La3NiPd2Sn3 (P-62m)
functional: r2SCAN meta-GGA
rms displacement along one axis at 0 K (La): 0.036 Å
rms displacement along one axis at 0 K (Ni): 0.049 Å
rms displacement along one axis at 0 K (Pd): 0.044 Å
rms displacement along one axis at 0 K (Sn): 0.037 Å

Ba2Ag2SbP (P-6m2)
functional: r²SCAN+rVV10
rms displacement along one axis at 0 K (Ba): 0.040 Å
rms displacement along one axis at 0 K (Ag): 0.045 Å
rms displacement along one axis at 0 K (Sb): 0.040 Å
rms displacement along one axis at 0 K (P): 0.058 Å

As2 Na2 O1 Ti2 (I4/mmm, No. 139)
functional: r2SCAN meta-GGA
rms displacement along one axis at 0 K (Na): 0.070 Å
rms displacement along one axis at 0 K (Ti): 0.045 Å
rms displacement along one axis at 0 K (As): 0.041 Å
rms displacement along one axis at 0 K (O): 0.057 Å

barium carbonate (C2/c, No. 15)
functional: r2SCAN meta-GGA
rms displacement along one axis at 0 K (Ba): 0.039 Å
rms displacement along one axis at 0 K (C): 0.056 Å
rms displacement along one axis at 0 K (O): 0.071 Å

O4 W1 Y1 (C2, No. 5)
functional: r²SCAN+U
rms displacement along one axis at 0 K (Y): 0.035 Å
rms displacement along one axis at 0 K (W): 0.027 Å
rms displacement along one axis at 0 K (O): 0.054 Å

Na2CuSbS3 (P21/c)
functional: r2SCAN meta-GGA
rms displacement along one axis at 0 K (Na): 0.079 Å
rms displacement along one axis at 0 K (Cu): 0.056 Å
rms displacement along one axis at 0 K (Sb): 0.041 Å
rms displacement along one axis at 0 K (S): 0.058 Å

Ag2 K1 P1 S4 (I-42m, No. 121)
functional: r2SCAN meta-GGA
rms displacement along one axis at 0 K (K): 0.066 Å
rms displacement along one axis at 0 K (Ag): 0.058 Å
rms displacement along one axis at 0 K (P): 0.048 Å
rms displacement along one axis at 0 K (S): 0.058 Å

perovskite calcium hafnium sulfide
functional: r2SCAN meta-GGA
rms displacement along one axis at 0 K (Ca): 0.056 Å
rms displacement along one axis at 0 K (Hf): 0.033 Å
rms displacement along one axis at 0 K (S): 0.053 Å

Cu3 Nb1 Se3 Te1 (R3m, No. 160)
functional: r2SCAN meta-GGA
rms displacement along one axis at 0 K (Cu): 0.050 Å
rms displacement along one axis at 0 K (Nb): 0.035 Å
rms displacement along one axis at 0 K (Te): 0.039 Å
rms displacement along one axis at 0 K (Se): 0.042 Å

F5 Ga1 Mg1 (C222_1, No. 20)
functional: r2SCAN meta-GGA
rms displacement along one axis at 0 K (Mg): 0.050 Å
rms displacement along one axis at 0 K (Ga): 0.038 Å
rms displacement along one axis at 0 K (F): 0.059 Å

MgPt5As (P4/mmm)
functional: r2SCAN meta-GGA
rms displacement along one axis at 0 K (Mg): 0.053 Å
rms displacement along one axis at 0 K (Pt): 0.030 Å
rms displacement along one axis at 0 K (As): 0.037 Å

spinel ZnCr2Se4
functional: r2SCAN meta-GGA
rms displacement along one axis at 0 K (Zn): 0.046 Å
rms displacement along one axis at 0 K (Cr): 0.042 Å
rms displacement along one axis at 0 K (Se): 0.039 Å